Calculations on TaPt2Ni (Pmmn) with r2SCAN+rVV10 yield a unit-cell volume of 114.7 Å³ and a number of atoms in the cell of 8.
With r²SCAN, we obtain for K4Ag2NbVS8 (F222) a unit cell volume of 1733 Å³ and a number of formula units Z of 4.